Rb2SnTe4 [P2_1/c] by HSEsol -> mean atomic volume 41.6 A^3/atom